Calculated properties

1. FeCo2Ni in I-4m2: PET-OMat-S (machine-learned potential) GH 79.45 GPa, modulus of elasticity (Hill average) 207.6 GPa, elastic modulus C11 229.4 GPa, elastic modulus C12 149.2 GPa, elastic modulus C13 153.8 GPa, elastic modulus C33 234.1 GPa